DFT results

1. Cs2CaO2 [Ibam]: G0W0 with spin-orbit coupling calculated energy band gap 4.29 eV
2. tetragonal Zr2N2O [I4/mmm]: DD-r²SCANH calculated energy band gap 3.34 eV
3. monoclinic Np2CeNa3S6 [C2/m]: DFT (r2SCAN) E_form -1.99 eV atom⁻¹
4. tetragonal Ag3SbSe4 [I-42m], n-type conduction: HSE06+SOC Seebeck coefficient at room temperature and a carrier concentration of 1e+18 cm⁻³ -182 uV/K, Seebeck coefficient at room temperature and a carrier concentration of 1e+19 cm⁻³ -63 uV/K, Seebeck coefficient at room temperature and a carrier concentration of 1e+20 cm⁻³ -40 uV/K
5. orthorhombic NiCu2O3 [Pmmn], (100) face, slab: large: RPBE (remark: relaxed again to a volume 9% larger than its try's) energy of hydrogen adsorption with the revised Perdew–Burke–Ernzerhof (RPBE) functional -0.981 eV
6. trigonal ordered MgSe0.5S0.5 [P3m1]: DFT (r2SCAN) electron Fröhlich coupling constant 0.834, stabilisation energy of the electron polaron 40 meV, polaronic electron mass 0.29 m₀, Fröhlich α (holes) 2.08, hole polaron binding energy 101 meV, h⁺ polaron eff. mass 3.0 m₀
7. Heusler AlNi2Ti: EAM (force field) mean atomic volume 13.9 Å3/atom
8. Ga3N2As [I-4m2]: DFT (LDA) C33 169.3 GPa, C44 79.23 GPa, polycrystalline Poisson's ratio ν (Hill average) 0.298, calculated Vickers hardness (empirical relation) 9.278 GPa, aggregate compressional wave velocity VP 5.960 km/s, transverse sound velocity vt of the polycrystalline aggregate 3.195 km/s